- Na3LiBr4 in Pm-3m, No. 221: HSE06@PBE calculated E_gap 5.44 eV
- MnRhPtZn in F-43m, No. 216: r2SCAN calculated E_gap 0.00 eV
- V3C in Cmcm, No. 63: r2SCAN calculated E_gap 0.00 eV
- chalcopyrite CdSiAs2 in I-42d: HSE06 calculated E_gap 1.43 eV [lab value: band gap = 1.55 eV (chalcopyrite, 298 K, direct)]
- CaGeO3 perovskite in Pnma, No. 62: PBEsol calculated E_gap 2.35 eV
- cubic K2PtBr6 in Fm-3m, No. 225: HSE06 calculated E_gap 1.98 eV
- Na2AgZnF8 in P-1, No. 2: HSE06 calculated E_gap 2.32 eV
- Sc3MgC4 in Immm, No. 71: r2SCAN calculated E_gap 0.00 eV
- Nb7Ni in R-3m: optPBE-vdW calculated E_gap 0.00 eV
- K14Ba2O9 in P-3, No. 147: HSE06 calculated E_gap 2.85 eV
- MoN2 in P-6m2, No. 187, (0001) in-plane biaxial strain of +1.5%: HSE06 calculated E_gap 1.22 eV
- SnC in P3m1, No. 156: HSE06 calculated E_gap 1.67 eV
- BaAu2SiSe3S in P1, No. 1: HSE06 calculated E_gap 1.45 eV
- Ca2ReO4 in Pbca: HSE06 calculated E_gap 2.76 eV
- RuIrCo2Zn12 in Fmm2, No. 42: BEEF-vdW calculated E_gap 0.00 eV
- Co5RhPt2 in I4mm, No. 107: r2SCAN calculated E_gap 0.00 eV